AgTlVF6 [F-43m] (biaxially strained by -1.5% in the (111) plane) was studied in PET-OMat-S (machine-learned potential), where its E_strained − E_unstrained equals 0.836 meV atom⁻¹ and its direction-averaged in-plane stress σip (positive for tension) equals -0.456 GPa.

Mn2RhS4 [Imma] was studied in r2SCAN meta-GGA, where its minimum Mn–S interatomic distance equals 2.37 Å and its minimum Rh–S interatomic distance equals 2.38 Å.

Mg2Hf3N5 [R-3m] was studied in r2SCAN meta-GGA, where its E_f equals -1.7 eV atom⁻¹.

Within RPA+ on HSE06's orbitals, a Schottky pair in KH (rock-salt) is found to have an unbound formation energy (fully charged constituents) of 1.97 eV.

Within r2SCAN + SOC, holes in the valence band of ordered ZnSe0.75S0.25 [R3m] is found to have a thermopower S with 1e+18 carriers/cm³ at 600 K of 566 μV K⁻¹, a thermopower S with 1e+19 carriers/cm³ at 600 K of 371 μV K⁻¹ and a thermopower S with 1e+20 carriers/cm³ at 600 K of 194 μV K⁻¹.

Within r2SCAN meta-GGA, the neutral ruthenium vacancy (V_Ru) in Y2RuAu [P4/mmm] (Ru-rich conditions) is found to have a defect formation enthalpy ΔHf of 1.0 eV.

Within r2SCAN+U+rVV10, Rb3Fe2I8 [P1] is found to have an effective mass of holes in the b direction of 5.9 mₑ and a hole eff. mass (11° from bc-plane normal) of 38 mₑ.

CaRhAsF [P4/nmm] was studied in r2SCAN meta-GGA, where its lightness in the CIE L*a*b* color space equals 66, its CIELAB a* (+ red, − green) equals -7, its b* equals -2 and its CIE 1976 a,b chroma equals 8.

Within r2SCAN+D3(BJ), Ta2Se [P4/nmm] (biaxially strained by -2% in the (001) plane) is found to have an out-of-plane strain normal to (001) of 1.890 %.

GdU4N4S5 [I4/mmm] was studied in HSE06 hybrid DFT, where its computed band-gap energy equals 0.0 eV.

RbLaMgTe3 [Cmcm] was studied in r2SCAN+rVV10 shifted to the HSE06 gap, where its computed E_onset − Eg equals 0.18 eV, its direct absorption onset at α = 10 μm⁻¹ equals 3.02 eV, its α_dir(589 nm) equals 0.00 per μm and its photovoltaic efficiency limit of a 0.5 μm film from direct optical transitions equals 8.8 %.

Y3HfAl8 [R3m] was studied in r2SCAN meta-GGA, where its V/N equals 19 Å^3/atom.

Within r2SCAN with HSE06 band edges, a native zinc interstitial (Zn_i) in Zn2SiO4 phase III (remark: further charges may be stable) is found to have an unpaired-electron count n_unp at a net charge of +2 of 0.00 and an unpaired-electron count n_unp at a net charge of +1 of 1.

MgZn12 [I4/mmm] was studied in r2SCAN meta-GGA, where its lightness in the CIE L*a*b* color space equals 92, its CIELAB a* (+ red, − green) equals 0.00, its b* equals -1 and its CIE 1976 a,b chroma equals 1.

NASICON-type CsZr2(PO4)3 (300 K) was studied in r2SCAN meta-GGA, where its lattice heat conductivity equals 2.0 W/(m·K), its lattice thermal conductivity κ_pure of isotopically pure material equals 2.0 W/(m·K), its polycrystalline lattice thermal conductivity (100 nm grain size) equals 1.8 W/(m·K), its phonon thermal diffusivity equals 1.1 mm²/s, its isochoric heat capacity per unit volume equals 1.86 MJ/(m³ K) and its heat-capacity-weighted anharmonic linewidth-to-frequency ratio in percent equals 2.6.

Within r2SCAN meta-GGA, Nb5Cr3 [P4/mmm] is found to have a density ρ of 8.315 g/cc, a mean distance to the closest neighbouring atom of 2.661 Å, a lattice parameter a of 3.114 Å, a lattice parameter c of 12.78 Å and a mean first-shell distance at the Nb site of 2.897 Å.

Y3PdPt2In3 [P-62m] was studied in PBEsol + SOC, where its intrinsic resistivity at 300 K equals 40 μΩ-cm.

Within HSE06 hybrid DFT, thortveitite (Sc2Si2O7) (remark: without LO-TO splitting) is found to have a maximum zone-center phonon frequency (no LO-TO splitting) of 1162 cm⁻¹.

ordered Mg0.75Hg0.25Po [I-42m] (temperature: 300) was studied in r2SCAN+rVV10, where its κL,c(300 K) from DFT (r2SCAN) + phonon BTE equals 0.65 W/(m·K).

Within r2SCAN meta-GGA, CdCr2Se3S [Imm2] is found to have an EFG tensor eigenvalue Vzz for S of 2.86 ×10²¹ V/m², a (Vxx − Vyy)/Vzz at the S site of 0.07, a magnitude of the S quadrupole coupling constant of 4.80 MHz and a highest ν_NQR(S) of 2.40 MHz.

Within r2SCAN + SOC, BaSrBi2O6 [P21] (remark: The undoped crystal's own electrons and holes change the coefficient by 10 μV/K or more up to 10¹⁸ per cm³ at 600 K and up to 10¹⁹ at 900 K, and the second set's often at heavier doping and lower temperature too. Those values, of which some even have their sign reversed, hang on the gap, and on giving electrons and holes the same relaxation time. r2SCAN usually makes a gap too narrow. HSE06 gives these bands a gap of 1.00 eV) is found to have an intrinsic conductivity per unit relaxation time (σ/τ) at T = 600 K of 0.029 ×10¹⁸ per Ω m s and an intrinsic conductivity per unit relaxation time (σ/τ) at T = 900 K of 0.35 ×10¹⁸ per Ω m s.

Within r2SCAN meta-GGA, a B19′ ZrCu martensite(011) slab (outermost layer Cu, subsurface Zr) is found to have an E_surf of 2.1 J/m².

Within HSE06 hybrid DFT, B on C's site next to interstitial C in 4H-SiC [P63mc] is found to have a metastable (0/-) charge transition level above the VBM of 2.26 eV and a metastable (0/-) charge transition level below the CBM of 0.88 eV.

Within r2SCAN meta-GGA, Mn2AlSi2 [P-3m1] (remark: not the ground state) is found to have a lowest Γ-point phonon frequency excluding acoustic modes (imaginary reported as negative) of 88.47 cm⁻¹.